CeAm2O6 (space group P-3m1); DFT (r2SCAN); abs(m_spin) on Am (SOC) 4.62 μ_B; net spin moment with SOC 9.67 μB per formula unit
VTiFrF6 (space group Imma); r2SCAN+U; abs(m_spin) on Ti (SOC) 0.75 μ_B; abs(m_spin) on V (SOC) 2.24 μ_B; net spin moment with SOC 4.00 μB per formula unit